Calculated properties

[r2SCAN meta-GGA] Si (100) contacted by BaSi, with segregated Se: interfacial energy per unit area (γ_int) = -0.19 J/m^2
[r2SCAN meta-GGA] 4H-SiC (0001) contacted by NbS: interfacial energy per unit area (γ_int) = 1.63 J/m^2
[r2SCAN meta-GGA] AlP (001) contacted by Ru₂Si: interfacial energy per unit area (γ_int) = 1.25 J/m^2
[r2SCAN meta-GGA] Os on CdTe(001): interfacial energy per unit area (γ_int) = 2.46 J/m^2